Simulation summary

RbGaBrCl₂ in P1 by DFT (LDA) => unit cell volume 299.8 Å³, number of formula units Z 2
ScRh₆P₄ in P6̄m2 by DFT-PBE => unit cell volume 154.7 Å³, number of atoms in the cell 11